First-principles data

Task: estimate the r2SCAN result for CaCu3Al4O12 [Im-3].
Answer: formation enthalpy -2.2 eV atom⁻¹

Task: estimate the r2SCAN result for cubic HfAuAl [F-43m, #216].
Answer: bulk modulus B0 135 GPa

Task: estimate the LDA result for cubic GdMgPd2 [Fm-3m, #225] (compare: mixture).
Answer: volume V calculated within the local density approximation (LDA) 18.13 Å^3/atom, E_f (LDA) -0.746 eV atom⁻¹ and LDA max. site moment 6.93 μ_B

Task: estimate the r2SCAN result for tetragonal RbCuMoS4 [I-4, #82].
Answer: crystal density 3.43 g cm⁻³, E_hull (compound itself excluded from the hull) -2 meV atom⁻¹ and atomization energy per atom 4.01 eV atom⁻¹

Q: What does PBEsol give for cubic Mg2SiS4 [Fd-3m, #227]?
A: The volume is 19 Å^3/atom.

Q: What does optB86b-vdW give for rhombohedral InGaN2 [R-3m, #166]?
A: The volume is 11 Å^3/atom.

Q: What does GFN1-xTB (tight binding) give for 2H-germanium carbide ((0001) plane strained biaxially by +2%, remaining dimensions unchanged)?
A: The E(ε) − E(0) is 12.04 meV atom⁻¹ and the mean in-plane stress (negative in compression) is 7.428 GPa.

Q: What does LDA against the same mixture give for cubic Fe2TiSi [Fm-3m, #225] (compare: mixture)?
A: The LDA energy relative to the mixture of competing phases is -216 meV atom⁻¹.

Task: estimate the SevenNet-0 (machine-learned potential) result for trigonal Al3NP2 [P3m1, #156].
Answer: wavenumber of the lowest-lying optical phonon at the Brillouin zone centre (negative if imaginary) 96.70 1/cm

Q: What does r2SCAN give for rhombohedral Ca5Rh9Si4 [R-3m, #166]?
A: The formation enthalpy is -0.8 eV atom⁻¹.

Q: What does r2SCAN give for hexagonal WRe2B3 [P-62m, #189]?
A: The volume is 11 Å^3/atom.

Q: What does r2SCAN give for monoclinic CoTaO4 [P2/c, #13]?
A: The static εr is 22.

Q: What does PBEsol give for cubic Sr3Ag [Pm-3m, #221]?
A: The DOS within ~0.4 eV of EF is 0.987 states/eV per atom and the highest Γ-point phonon frequency of the simulation cell is 141.7 1/cm.

Task: estimate the PBEsol result for tetragonal AgGaS2 (silver thiogallate) [I-42d, #122] (fixed AgGaSe2 cell).
Answer: hole effective mass mh* harmonically averaged over directions 0.279 m0

Q: What does r2SCAN give for tetragonal BaPbTi2O6 [P4mm, #99]?
A: The theoretical Eg^dir is 2.65 eV.

Q: What does r2SCAN give for HfNb4MoSn2 [P-4m2]?
A: The crystal density is 9.81 g cm⁻³, the atomization energy per atom is 5.73 eV atom⁻¹ and the Fermi-level density of states is 1.31 per eV per atom.